{"compound": "LiAgS", "space_group": "No. 31", "method": "r²SCAN", "conventional cell volume (Z = 2) [Å³]": 106.6}
{"compound": "MgZnSSe", "space_group": "No. 123", "method": "HSE06", "unit-cell volume (4 atoms) [Å³]": 73.36, "volume per atom [Å³]": 18.34}
{"compound": "PbSi3Ge4", "space_group": "R3m", "method": "PBEsol", "unit-cell volume (hexagonal axes, Z = 3) [Å³]": 563.6}
{"compound": "Sc2RuMg2", "space_group": "I4/mmm", "method": "r²SCAN", "unit-cell volume [Å³]": 206.4, "number of atoms in the cell": 10}
{"compound": "PbSiBiSb", "space_group": "No. 160", "method": "LDA", "unit-cell volume (hexagonal axes, Z = 3) [Å³]": 362.3}
{"compound": "SnSiC2", "space_group": "No. 186", "method": "PBE", "unit-cell volume (8 atoms) [Å³]": 106.8, "volume per atom [Å³]": 13.35}
{"compound": "RhCu5Al6", "space_group": "No. 65", "method": "PET-OMat-S (machine-learned potential)", "conventional cell volume [Å³]": 319.0, "number of atoms in the cell": 24, "volume per atom [Å³]": 13.29}
{"compound": "SrAgP", "space_group": "No. 194", "method": "HSEsol", "cell volume V [Å³]": 135.5, "number of atoms in the cell": 6}
{"compound": "ScBiS3", "space_group": "No. 161", "method": "r²SCANh", "unit cell volume (hexagonal axes, Z = 6) [Å³]": 718.4}
{"compound": "Nb5Pt2", "space_group": "No. 139", "method": "rMS-RPBEl", "unit cell volume (Z = 2) [Å³]": 240.2, "volume per atom [Å³]": 17.16}
{"compound": "Cd2SSe", "space_group": "No. 156", "method": "PBE", "conventional cell volume [Å³]": 111.7, "number of formula units Z": 1}
{"compound": "Sr3Ni4Cu2P6", "space_group": "No. 71", "method": "r²SCAN", "conventional cell volume [Å³]": 497.4, "number of atoms in the cell": 30, "volume per atom [Å³]": 16.58}
{"compound": "Ni3GaTe2", "space_group": "P63/mmc", "method": "rVV10", "volume of the conventional unit cell [Å³]": 227.8, "number of atoms in the cell": 12}
{"compound": "HgZn7S6Se2", "space_group": "No. 156", "method": "PBEsol+D3(BJ)", "cell volume (16 atoms) [Å³]": 319.2}
{"compound": "aluminum nitride (AlN)", "space_group": "No. 225", "method": "PBE", "cell volume (8 atoms) [Å³]": 67.72, "volume per atom [Å³]": 8.465}
{"compound": "TlBiSeTe", "space_group": "R3m", "method": "PBEsol", "volume of the unit cell (hexagonal axes) [Å³]": 374.8, "number of atoms in the cell": 12}
{"compound": "YV6Ge6", "space_group": "No. 71", "method": "r²SCAN", "unit cell volume (26 atoms) [Å³]": 398.6}
{"compound": "PO2", "space_group": "No. 225", "method": "SCAN", "volume of the unit cell [Å³]": 104.9, "number of atoms in the cell": 12}
{"compound": "MgLa2InN", "space_group": "P4/mmm", "method": "AM05", "volume of the unit cell (Z = 1) [Å³]": 117.7}
{"compound": "Ga4NAs3", "space_group": "No. 25", "method": "LDA", "cell volume (Z = 1) [Å³]": 151.7}
{"compound": "CsCl-type thallium(I) iodide", "method": "PW91", "unit cell volume (2 atoms) [Å³]": 77.87}
{"compound": "HfTi4C2N3", "space_group": "No. 44", "method": "PBE", "conventional cell volume [Å³]": 206.4, "number of formula units Z": 2}
{"compound": "Ga2S2Te", "space_group": "No. 109", "method": "PBEsol", "unit cell volume [Å³]": 502.4, "number of formula units Z": 4, "volume per atom [Å³]": 25.12}
{"compound": "Zn3Al5", "space_group": "No. 65", "method": "r²SCAN", "unit-cell volume (16 atoms) [Å³]": 248.6}
{"compound": "Rb2Li4Br5Cl", "space_group": "No. 5", "method": "PBEsol", "conventional cell volume (24 atoms) [Å³]": 623.5}
{"compound": "LiNbRhTl", "space_group": "F-43m", "method": "r²SCAN", "unit cell volume [Å³]": 256.8, "number of formula units Z": 4}
{"compound": "MnInOF3", "space_group": "No. 38", "method": "r²SCAN+U", "unit cell volume [Å³]": 162.0, "number of atoms in the cell": 12}
{"compound": "MnGe4Se5", "space_group": "No. 79", "method": "N12", "remark": "not the ground state", "unit cell volume [Å³]": 431.8, "number of formula units Z": 2, "volume per atom [Å³]": 21.59}
{"compound": "Y3Pd2Zn", "space_group": "No. 123", "method": "HSE06", "unit cell volume (Z = 1) [Å³]": 132.3}
{"compound": "C7H7IO3", "space_group": "No. 14", "method": "r²SCAN+rVV10", "cell volume V (Z = 4) [Å³]": 743.0}
{"compound": "Sr2CoZnO2S2", "space_group": "P3m1", "method": "r²SCAN", "volume of the conventional unit cell (Z = 1) [Å³]": 151.5}
{"compound": "BaRhCu2", "space_group": "No. 166", "method": "PBEsol", "unit cell volume (hexagonal axes) [Å³]": 251.2, "number of atoms in the cell": 12, "volume per atom [Å³]": 20.93}